Simulation summary

Q: What does r²SCAN+rVV10 give for Cr4CN2Cl2 (P-3m1)?
A: The V/N is 12 Å^3/atom.

Q: What does Boltzmann equation in PET-MAD, on a structure that the potential relaxed and DFT didn't give for CaAl2ThO6 (P21/m) (temperature: 300)?
A: The coherence fraction κC/κL at 300 K (MLIP, BTE) is 16 %, the fractional four-phonon scattering rate Γ4/Γ_tot of heat-carrying phonons at 300 K from the Boltzmann transport equation (BTE) using an ML interatomic potential is 6 % and the phonon mean free path at which the normalized cumulative κL reaches 0.5 (BTE with an MLFF, T = 300 K) is 3.3 nm.

Q: What does PBE give for Mg2SSe (P3m1)?
A: The εs is 7.

Q: What does HSE06 give for Na3HS (Pm-3m)?
A: The calculated band gap is 4.3 eV.